r2SCAN gives orthorhombic barium monofluoride [#70] a unit-cell volume of 1058 Å³ and a number of formula units Z of 16. PBEsol predicts that tetragonal Ca-La-Ru compound Ca2La2Ru [#123] has a cell volume of 170.1 Å³, a number of formula units Z of 1 and a volume per atom of 34.03 Å³. vdW-DF-cx predicts that orthorhombic tungsten telluride (WTe5) [#63] has a cell volume of 713.3 Å³ and a number of formula units Z of 4. r2SCAN predicts that cubic La6Al2CN [#225] has a volume of the unit cell of 1103 Å³, a number of formula units Z of 4 and a volume per atom of 27.58 Å³.